Simulation summary

We ran DFT (r2SCAN) on LiSrPO4 in P61, No. 169 (remark: without LO-TO splitting) and found that its top optical phonon is 1112 cm⁻¹. When La5C in R-3m, No. 166 is calculated with HSE06+D3(BJ) (remark: without LO-TO splitting), the top optical phonon is 364 cm⁻¹. We ran r²SCAN+rVV10 on BaCaMgAs2 in Cmc21 (remark: without LO-TO splitting) and found that its top optical phonon is 293 cm⁻¹. We ran DFT-PBEsol on In5Ga2N5As2 in R3m, No. 160 (at a pressure of 3 GPa) (remark: without LO-TO splitting) and found that its top optical phonon is 623 cm⁻¹. We ran DFT (r2SCAN) on Y2CuP2O in C2/m, No. 12 (remark: without LO-TO splitting) and found that its top optical phonon is 478 cm⁻¹. When Bi2ZnPtO6 in P21/c, No. 14 is calculated with DFT (r2SCAN) (remark: without LO-TO splitting), the top optical phonon is 617 cm⁻¹. We ran hybrid DFT (HSE06) on SbGa3P4 in P3m1, No. 156 (remark: without LO-TO splitting) and found that its top optical phonon is 376 cm⁻¹. When PdIrGe2 in Pmc21, No. 26 is calculated with SevenNet-l3i5 (machine-learned potential) (remark: without LO-TO splitting), the top optical phonon is 212 cm⁻¹. We ran PET-MAD-S 1.6 (machine-learned potential) on ordered In2SnTe0.5S0.5 in I-4, No. 82 (same cell size and shape as Ga4Sn2TeS) (remark: without LO-TO splitting) and found that its top optical phonon is 308 cm⁻¹. When Ba4As2S in I-42d, No. 122 is calculated with r²SCAN+rVV10 (remark: without LO-TO splitting), the top optical phonon is 179 cm⁻¹. We ran r²SCAN+D3(BJ) on TlSiS3 in P-31m (+0.5% biaxial strain in the (0001) plane) (remark: without LO-TO splitting) and found that its top optical phonon is 533 cm⁻¹. When Ta5Co in C2/m is calculated with PET-OMat-S (machine-learned potential) (remark: without LO-TO splitting), the top optical phonon is 183 cm⁻¹.